Calculations on β-ZrSi in #63 with DFT-r2SCAN yield an unscreened plasma energy of the conduction electrons of 3.67 eV, a minimum Drude plasma frequency over polarization directions of 3.40 eV, a lowest plasmon energy of 18.22 eV, an αs (opaque sample) of 46 %, a luminous transmittance of a 10 nm thick film of 28 % and a hyperbolic window width of 0.00 eV.